Simulation summary

| Formula | Symmetry | Theory | Result |
|---|---|---|---|
| Fe5 Ge1 V4 | P4/mmm | OFR2 | unit cell volume (Z = 1) 115.7 Å³; volume per atom 11.57 Å³ |
| Ce1 In5 Rh1 | P4/mmm | SCAN | unit cell volume 162.6 Å³; number of atoms in the cell 7 |
| low quartz (silicon(IV) oxide) | - | MACE-MPA-0 (machine-learned potential) | unit-cell volume (Z = 3) 120.3 Å³ |
| orthorhombic lithium superoxide | - | r2SCAN | unit cell volume (Z = 2) 53.70 Å³ |
| CdMnO2Cl | P21/m | r2SCAN+U | cell volume (Z = 2) 177.1 Å³ |
| Cl4 Cu1 Mo1 | Cmcm | r2SCAN+U+rVV10 | conventional cell volume 517.7 Å³; number of atoms in the cell 24 |
| Ag4AuSn | C2 | PBEsol | unit cell volume (Z = 2) 211.4 Å³ |
| strontium lutetium oxide (SrLu₂O₄) | Pnma | r2SCAN | cell volume V 389.5 Å³; number of atoms in the cell 28; volume per atom 13.91 Å³ |
| C1 Hf1 Si1 Ti1 | R3m | PBEsol | unit cell volume (hexagonal axes, Z = 3) 168.3 Å³ |
| I1 Na2 Ni1 O6 | P2₁/c | r2SCAN+U | unit cell volume (Z = 2) 221.0 Å³ |
| Ag2 Be1 Se4 Ti1 | I4̄2m | r2SCAN | unit cell volume (16 atoms) 374.3 Å³ |
| bismuth oxyselenide (Bi₂O₂Se) | R3̄m | PBE+D3(BJ) | volume of the unit cell (hexagonal axes) 303.0 Å³; number of formula units Z 3 |